Calculated properties

Calculations on Cu8Sn (I4/mmm) with r²SCAN yield a bare conduction-electron plasma energy E_p of 7.79 eV, a minimum Drude plasma frequency over polarization directions of 7.63 eV, a lowest plasmon energy of 11.67 eV, a plasmonic quality factor −ε_1/ε_2 at 633 nm of 2.3, a solar absorptivity of the opaque material of 20 % and a fraction of daylight transmitted by a 10-nm-thick film of 45 %.
Calculations on KTlV2Br8 (R-3) with r2SCAN+U+rVV10 shifted to the HSE06 gap yield a RI at 589 nm (polarization ⊥ c) of 1.92 and a n (E ∥ c, λ = 589 nm) of 1.94.